Calculated properties

According to r2SCAN+rVV10, NaCuSnTe₂ [Pnma, no. 62] has a mass density of 5.61 g/cm^3, a formation energy with respect to competing phases of 52 meV per atom and an atomisation energy per atom of 3.16 eV atom⁻¹.